Simulation summary

With r2SCAN meta-GGA, we obtain for GdGaF6 (No. 148) a volume of the conventional unit cell (hexagonal axes) of 363.1 Å³ and a number of atoms in the cell of 24.
Calculations on Li3CaMnN3 (No. 148) with DFT (PBE) yield a unit cell volume (hexagonal axes, Z = 6) of 523.7 Å³.
With DFT (PBEsol), we obtain for Nb3WNi4Si4 (No. 6) a unit cell volume (Z = 1) of 156.3 Å³ and a volume per atom of 13.02 Å³.
With r2SCAN meta-GGA, we obtain for Ti4Ta2Ni7 (No. 166) a conventional cell volume (hexagonal axes) of 513.6 Å³, a number of atoms in the cell of 39 and a volume per atom of 13.17 Å³.
With MACE-MPA-0 (machine-learned potential), we obtain for SrCa2Nb3O9 (No. 164) a unit cell volume (Z = 1) of 199.9 Å³.
With PET-MAD-S 1.6 (machine-learned potential), we obtain for CaMgAsI (No. 25) a cell volume V of 145.2 Å³ and a number of formula units Z of 1.
With r2SCAN meta-GGA, we obtain for Ti6CN2 (No. 12) a conventional cell volume (Z = 2) of 227.3 Å³.
Calculations on ZnCdCuO3 (P4mm) with r2SCAN+rVV10 yield a unit-cell volume of 149.9 Å³ and a number of atoms in the cell of 12.
With HSE06 hybrid DFT, we obtain for tetragonal SrTiO3 a unit cell volume of 236.0 Å³ and a number of atoms in the cell of 20.
With BLYP, we obtain for LaAuZnAl2 (No. 119) a conventional cell volume of 219.8 Å³ and a number of formula units Z of 2.
With MACE-MPA-0 (machine-learned potential), we obtain for CaCu2O2 (No. 141) a cell volume V of 271.8 Å³ and a number of formula units Z of 4.
With r2SCAN+U, we obtain for AgWF8 (No. 4) a cell volume V (Z = 2) of 330.2 Å³.